Simulation summary

At the DFT (r2SCAN) level, Ag2ZnRuO4 in P-1, #2 shows a cell volume V (Z = 2) of 199.5 Å³ and a volume per atom of 12.47 Å³.
At the DFT (r2SCAN) level, CrFeAs in F-43m, #216 shows a cell volume V (Z = 4) of 182.0 Å³ and a volume per atom of 15.17 Å³.
At the PBE+D3(BJ) level, NbMoSe4 in P-6m2 shows a cell volume V (Z = 1) of 122.4 Å³.
At the DFT (LDA) level, wurtzite-derived Mg2PN3 shows a cell volume V of 253.6 Å³ and a number of atoms in the cell of 24.